Calculated properties

When Pd3AuGa4 (R3, No. 146) is calculated with DFT-r2SCAN, the mean interband ε2 from 800 to 2500 nm is 23.
When ZrTa4Ir5 (P4/mmm, No. 123) is calculated with DFT-r2SCAN, the mean interband ε2 from 800 to 2500 nm is 16.
When Cu3Ag4 (I4/mmm, No. 139) is calculated with DFT-r2SCAN, the mean interband ε2 from 800 to 2500 nm is 4.7.
We ran DFT-r2SCAN on WCrCoIr (Pmmm, No. 47) and found that its mean interband ε2 from 800 to 2500 nm is 38.
When NiPt (Pmmn) is calculated with DFT-r2SCAN, the mean interband ε2 from 800 to 2500 nm is 45.
When Ca2Rh2Ge (C2/c, No. 15) is calculated with DFT-r2SCAN, the mean interband ε2 from 800 to 2500 nm is 28.
We ran r2SCAN+rVV10 on Tl2InSe3 (C2/c, No. 15) and found that its mean interband ε2 from 800 to 2500 nm is 7.4.
We ran DFT-r2SCAN on Rh2CrSi (I4/mmm, No. 139) and found that its mean interband ε2 from 800 to 2500 nm is 20.
We ran DFT-r2SCAN on Pd5Sn (C2/m, No. 12) and found that its mean interband ε2 from 800 to 2500 nm is 46.
When ZrAuGaAl (Pmmm) is calculated with DFT-r2SCAN, the mean interband ε2 from 800 to 2500 nm is 23.
We ran DFT-r2SCAN on SrHfTiIr2 (I-4m2, No. 119) and found that its mean interband ε2 from 800 to 2500 nm is 24.
When HfRu6P4 (P-6m2, No. 187) is calculated with DFT-r2SCAN, the mean interband ε2 from 800 to 2500 nm is 28.
When Sm4Co3Ga16 (P4/mmm) is calculated with DFT-r2SCAN, the mean interband ε2 from 800 to 2500 nm is 36.
We ran DFT-r2SCAN on UPtGe (Imm2) and found that its mean interband ε2 from 800 to 2500 nm is 32.
When Ba2Au3Sn (Imm2) is calculated with DFT-r2SCAN, the mean interband ε2 from 800 to 2500 nm is 25.
When Sc2BiTe (Pbcm) is calculated with r2SCAN+rVV10, the mean interband ε2 from 800 to 2500 nm is 9.8.
When Ta5Mn4Rh (P4/mmm, No. 123) is calculated with DFT-r2SCAN, the mean interband ε2 from 800 to 2500 nm is 34.
We ran DFT-r2SCAN on Cu2GeSiAs4 (I-4, No. 82) and found that its mean interband ε2 from 800 to 2500 nm is 17.
When Sc4MgRu2Ga (R-3m) is calculated with DFT-r2SCAN, the mean interband ε2 from 800 to 2500 nm is 36.
When Co2C (Pnnm, No. 58) is calculated with DFT-r2SCAN, the mean interband ε2 from 800 to 2500 nm is 38.
We ran DFT-r2SCAN on MoRh2B4 (Immm, No. 71) and found that its mean interband ε2 from 800 to 2500 nm is 29.
When Sc2RuGa (P4/mmm, No. 123) is calculated with DFT-r2SCAN, the mean interband ε2 from 800 to 2500 nm is 16.
We ran DFT-r2SCAN on MgZr6Zn (P4/mmm) and found that its mean interband ε2 from 800 to 2500 nm is 52.
When Zr4NbNi4P4 (I4/m, No. 87) is calculated with DFT-r2SCAN, the mean interband ε2 from 800 to 2500 nm is 32.
When Sr3As (R-3m, No. 166) is calculated with r2SCAN+rVV10, the mean interband ε2 from 800 to 2500 nm is 11.
When Pa2ZnSi3 (P-6m2, No. 187) is calculated with DFT-r2SCAN, the mean interband ε2 from 800 to 2500 nm is 40.
When Hf3Ga2Al2 (Immm, No. 71) is calculated with DFT-r2SCAN, the mean interband ε2 from 800 to 2500 nm is 27.
We ran DFT-r2SCAN on MoNi2Rh (Pmm2, No. 25) and found that its mean interband ε2 from 800 to 2500 nm is 60.
We ran r2SCAN+rVV10 on Ba2LaAl2Sb4 (C2/m, No. 12) and found that its mean interband ε2 from 800 to 2500 nm is 6.2.
We ran DFT-r2SCAN on Li3Rh2Zn (Fddd) and found that its mean interband ε2 from 800 to 2500 nm is 31.
We ran DFT-r2SCAN on Hf2Co (C2/m, No. 12) and found that its mean interband ε2 from 800 to 2500 nm is 43.
When Ti5Zn2Ga5 (C2/m) is calculated with DFT-r2SCAN, the mean interband ε2 from 800 to 2500 nm is 35.